Computed values

At the r2SCAN+rVV10 with HSE06 band edges level, a film of Au (111) [Fm-3m] on Tl2PtCl6 (111) [Fm-3m] (remark: this method failed a lab check: a barrier's change between two metals on one substrate) shows an electron barrier of 0.389 eV and a hole barrier of 2.17 eV.
According to r²SCAN, Ni2PdPtSn2 (P4mm) (remark: elastically unstable) has an elastic constant (C11) of 180 GPa, an elastic constant (C12) of 126 GPa, an elastic constant (C13) of 131 GPa, an elastic constant (C33) of 245 GPa, an elastic constant (C44) of -46.7 GPa and an elastic constant (C66) of 55.3 GPa.
At the r²SCAN level, the (110) surface of Y2Cu2Ga (Cmmm) (11.6 Å film) shows a work function of 3.0 eV.
At the PBEsol level, Ca5Zn4Ge (P4/mmm) shows a lowest optical phonon at the zone centre (negative if imaginary) of 54.40 cm⁻¹.
At the MS0 level, Cs2O6RuSc (Fm-3m) shows a volume of 14 Å³/atom.
According to r²SCAN, the Mössbauer hyperfine parameters of 99Ru in MgRu2Y2 (P4/mbm) has an isomer shift against Ru metal (Ru) of 0.00 mm/s, a quadrupole coupling (Ru) of 0.44 mm/s, a field gradient Vzz (Ru) of 5.62 ×10²¹ V/m² and a field gradient's asymmetry (Ru) of 0.93.
At the r2SCAN with HSE06 band edges level, the point defect Sr_Sn in tetragonal strontium stannate (I4/mcm) (remark: further charges may be stable) shows a zero phonon line (electron capture at charge -1) of 1.91 eV, a relaxation energy (electron capture at charge -1) of 1.38 eV, a mean phonon energy (electron capture at charge -1) of 52 meV, a lower bound on the Huang Rhys factor (electron capture at charge -1) of 26.4 and a classical barrier to nonradiative capture (electron capture at charge -1) of 0.05 eV.
At the r2SCAN+rVV10 level, (NH4)2PO3F·H2O (P21/c) shows a mean electron effective mass of 0.55 m_e.
At the HSE06 level, AlB2-type calcium disilicide (P6/mmm) (at 5 GPa) shows a lowest optical phonon at the zone centre (negative if imaginary) of -42.43 cm⁻¹.
According to r²SCAN, AuFRaSe (P4/nmm) has a formation energy of -2.0 eV/atom.
At the HSE06 level, C16H32N8O4PtS4 (P-1) shows a calculated least direct gap of 3.59 eV, a calculated band gap with spin-orbit coupling of 3.62 eV and a calculated least direct gap with spin-orbit coupling of 3.62 eV.
At the r²SCAN level, BeCuGaSe3 (Cm) (at 600 K) shows a frequency below which heat is carried in 100 nm grains (50%) of 55 cm-1 and a frequency below which heat is carried in 100 nm grains (90%) of 125 cm-1.
At the r²SCAN level, Zr2NiP (P21/m) shows a superconducting gap of 0.020 meV, a London penetration depth of 75 nm, a coherence length of 2500 nm, a Sommerfeld coefficient with phonon enhancement of 7.1 mJ/(K² mol of formula units), a states of both spins at Fermi level of 0.56 per eV per atom and a plasma energy of 3.1 eV.
According to r2SCAN+rVV10, AuBaTe3Y (C2/m) has a states at Fermi level with spin-orbit coupling of 0.002 per eV per atom.
At the r²SCAN level, EuAgTiO4 (Pbcm) shows an interband ε2 (0.5 eV) of 2.2, an interband ε2 (0.75 eV) of 2.6, an interband ε2 (1 eV) of 1.1, an interband ε2 (1.25 eV) of 1.1, an interband ε2 (1.5 eV) of 0.96 and an interband ε2 (2 eV) of 0.89.
According to r²SCAN, As2InLaO8 (I-4) has a gap slope with pressure of 51.2 meV/GPa, a calculated gap slope with log volume of -7.26 eV, a calculated least direct gap slope with log volume of -7.26 eV and a hydrostatic bulk modulus of 142 GPa.